DFT results

compound & space group & functional & BH_max limit [kJ/m³] & μ₀M_spin [T] \\
\hline
HfMnAu6 & C2/m & r2SCAN + spin-orbit coupling & 28 & 0.38 \\